Computed values

Within r²SCAN, magnesium metagermanate (space group Pmma, #51) is found to have a size of the Ge NMR quadrupolar coupling CQ of 37.3 MHz and a frequency of the uppermost Ge NQR line of 5.96 MHz.

V₃Zr₂Si (space group P6₃/mmc, #194) was studied in r²SCAN, where its size of the V NMR quadrupolar coupling CQ equals 3.60 MHz, its frequency of the uppermost V NQR line equals 0.762 MHz, its Si-site Vzz equals -2.60 ×10²¹ V/m² and its quadrupole asymmetry parameter for silicon equals 0.07.

Within r2SCAN+U, MgInCrO4 (space group P4122) is found to have a size of the In NMR quadrupolar coupling CQ of 59.2 MHz, a frequency of the uppermost In NQR line of 9.12 MHz, a Cr-site Vzz of -0.86 ×10²¹ V/m², a quadrupole asymmetry parameter for chromium of 0.81, a size of the Cr NMR quadrupolar coupling CQ of 3.13 MHz and a frequency of the uppermost Cr NQR line of 1.73 MHz.

Within r2SCAN+U, GaNi₃Li₂O₈ (space group C2/m, #12) is found to have a size of the Ga NMR quadrupolar coupling CQ of 20.8 MHz and a frequency of the uppermost Ga NQR line of 11.0 MHz.

Within r²SCAN, Ir₅MoSc₂B₂ (space group P4/mbm, #127) is found to have a size of the Mo NMR quadrupolar coupling CQ of 1.29 MHz, a frequency of the uppermost Mo NQR line of 0.387 MHz, a B-site Vzz of -0.45 ×10²¹ V/m², a quadrupole asymmetry parameter for boron of 0.58, a size of the B NMR quadrupolar coupling CQ of 0.437 MHz and a frequency of the uppermost B NQR line of 0.231 MHz.

NiMn₂Zr₃ (space group P4/mmm, #123) was studied in r²SCAN, where its size of the Ni NMR quadrupolar coupling CQ equals 8.88 MHz and its frequency of the uppermost Ni NQR line equals 4.44 MHz.

Within r²SCAN, LaPtIn2 (space group Cmcm) is found to have a size of the In NMR quadrupolar coupling CQ of 158 MHz and a frequency of the uppermost In NQR line of 26.3 MHz.

Within r2SCAN+U, BaCo2(PO4)2·H2O (space group C2) is found to have a size of the Co NMR quadrupolar coupling CQ of 81.8 MHz, a frequency of the uppermost Co NQR line of 17.4 MHz, a H-site Vzz of 3.86 ×10²¹ V/m², a quadrupole asymmetry parameter for hydrogen of 0.07, a size of the H NMR quadrupolar coupling CQ of 0.267 MHz and a frequency of the uppermost H NQR line of 0.205 MHz.

AlGa₂Ta (space group I-4m2, #119) was studied in r²SCAN, where its size of the Al NMR quadrupolar coupling CQ equals 3.96 MHz and its frequency of the uppermost Al NQR line equals 1.19 MHz.

KNiPaTe3 (space group P21/m) was studied in r2SCAN+rVV10, where its size of the Ni NMR quadrupolar coupling CQ equals 17.5 MHz and its frequency of the uppermost Ni NQR line equals 9.31 MHz.

Within r²SCAN, Gd2Cu2In (space group P4/mbm) is found to have a size of the Cu NMR quadrupolar coupling CQ of 23.7 MHz, a frequency of the uppermost Cu NQR line of 12.4 MHz, an In-site Vzz of 9.01 ×10²¹ V/m², a quadrupole asymmetry parameter for indium of 0.00, a size of the In NMR quadrupolar coupling CQ of 168 MHz and a frequency of the uppermost In NQR line of 28.0 MHz.

Within r2SCAN+rVV10, NH₅VO₆P (space group Pca2₁, #29) is found to have a size of the V NMR quadrupolar coupling CQ of 6.96 MHz, a frequency of the uppermost V NQR line of 1.46 MHz, a P-site Vzz of -2.91 ×10²¹ V/m² and a quadrupole asymmetry parameter for phosphorus of 0.17.

Within r2SCAN+U, PtCuLa₄Ba₂O₁₀ (space group Cmmm, #65) is found to have a size of the Cu NMR quadrupolar coupling CQ of 9.60 MHz and a frequency of the uppermost Cu NQR line of 5.10 MHz.

calcium acid pyrophosphate (space group C2/c, #15) was studied in r²SCAN, where its size of the H NMR quadrupolar coupling CQ equals 0.161 MHz, its frequency of the uppermost H NQR line equals 0.126 MHz, its P-site Vzz equals -5.93 ×10²¹ V/m² and its quadrupole asymmetry parameter for phosphorus equals 0.77.

Within r2SCAN+U, strontium cobaltite (space group C2/c, #15) is found to have a size of the Co NMR quadrupolar coupling CQ of 139 MHz and a frequency of the uppermost Co NQR line of 29.7 MHz.

MoB₂O₆ (space group Ibam, #72) was studied in r²SCAN, where its size of the B NMR quadrupolar coupling CQ equals 1.34 MHz and its frequency of the uppermost B NQR line equals 0.698 MHz.

NbVGaC (space group P63mc) was studied in r²SCAN, where its size of the V NMR quadrupolar coupling CQ equals 0.436 MHz, its frequency of the uppermost V NQR line equals 0.093 MHz, its Ga-site Vzz equals -13.2 ×10²¹ V/m², its quadrupole asymmetry parameter for gallium equals 0.00, its size of the Ga NMR quadrupolar coupling CQ equals 54.7 MHz and its frequency of the uppermost Ga NQR line equals 27.3 MHz.

Within r²SCAN, Al₂Ni₆Tb₃ (space group Im-3m, #229) is found to have a size of the Al NMR quadrupolar coupling CQ of 6.90 MHz and a frequency of the uppermost Al NQR line of 2.07 MHz.

Within r2SCAN+rVV10, antimony arsenide (space group R-3m, #166) is found to have a size of the As NMR quadrupolar coupling CQ of 30.0 MHz and a frequency of the uppermost As NQR line of 15.0 MHz.

Within r²SCAN, MoIn₆O₁₂ (space group R-3, #148) is found to have a size of the Mo NMR quadrupolar coupling CQ of 1.72 MHz and a frequency of the uppermost Mo NQR line of 0.517 MHz.

Within r²SCAN, Ga₄Pt₂ScCa (space group Amm2, #38) is found to have a size of the Sc NMR quadrupolar coupling CQ of 16.4 MHz and a frequency of the uppermost Sc NQR line of 3.19 MHz.

Within r2SCAN+rVV10, CIPS (CIPS) (space group Cc, #9) is found to have a size of the In NMR quadrupolar coupling CQ of 18.2 MHz and a frequency of the uppermost In NQR line of 2.88 MHz.

BaAg6Zn2 (space group P4/mmm) was studied in r²SCAN, where its size of the Zn NMR quadrupolar coupling CQ equals 6.15 MHz and its frequency of the uppermost Zn NQR line equals 1.85 MHz.

CaScNi10 (space group Pmmm) was studied in r²SCAN, where its size of the Sc NMR quadrupolar coupling CQ equals 20.5 MHz and its frequency of the uppermost Sc NQR line equals 4.39 MHz.

Zn₂PtMgLa (space group Imm2, #44) was studied in r²SCAN, where its size of the Mg NMR quadrupolar coupling CQ equals 4.16 MHz and its frequency of the uppermost Mg NQR line equals 1.12 MHz.

Sn₃Pt₄TiSr₂ (space group P-4m2, #115) was studied in r²SCAN, where its size of the Ti NMR quadrupolar coupling CQ equals 7.10 MHz and its frequency of the uppermost Ti NQR line equals 1.52 MHz.

Within r²SCAN, Rh₆SrSb₃As (space group P-6m2, #187) is found to have a size of the Sb NMR quadrupolar coupling CQ of 146 MHz, a frequency of the uppermost Sb NQR line of 39.8 MHz, an As-site Vzz of -1.61 ×10²¹ V/m², a quadrupole asymmetry parameter for arsenic of 0.00, a size of the As NMR quadrupolar coupling CQ of 12.1 MHz and a frequency of the uppermost As NQR line of 6.04 MHz.

NH₃SO₃ (space group Pbca, #61) was studied in r2SCAN+rVV10, where its size of the S NMR quadrupolar coupling CQ equals 12.6 MHz and its frequency of the uppermost S NQR line equals 6.32 MHz.

Rb2SrGeCl6 (space group P21/c) was studied in r2SCAN+rVV10, where its size of the Sr NMR quadrupolar coupling CQ equals 4.30 MHz, its frequency of the uppermost Sr NQR line equals 0.703 MHz, its Ge-site Vzz equals 0.51 ×10²¹ V/m², its quadrupole asymmetry parameter for germanium equals 0.37, its size of the Ge NMR quadrupolar coupling CQ equals 2.43 MHz and its frequency of the uppermost Ge NQR line equals 0.400 MHz.

CsRbMoS4 (space group P21/m) was studied in r2SCAN+rVV10, where its size of the Rb NMR quadrupolar coupling CQ equals 8.83 MHz, its frequency of the uppermost Rb NQR line equals 5.07 MHz, its Mo-site Vzz equals -0.98 ×10²¹ V/m², its quadrupole asymmetry parameter for molybdenum equals 0.41, its size of the Mo NMR quadrupolar coupling CQ equals 0.520 MHz and its frequency of the uppermost Mo NQR line equals 0.151 MHz.

Within r2SCAN+rVV10, MgAl2Se2S2 (space group R-3m) is found to have a size of the S NMR quadrupolar coupling CQ of 12.0 MHz and a frequency of the uppermost S NQR line of 6.02 MHz.

Rh₂Mg₃Ba (space group P6/mmm, #191) was studied in r²SCAN, where its size of the Mg NMR quadrupolar coupling CQ equals 10.7 MHz, its frequency of the uppermost Mg NQR line equals 3.18 MHz, its Rh-site Vzz equals 3.28 ×10²¹ V/m² and its quadrupole asymmetry parameter for rhodium equals 0.00.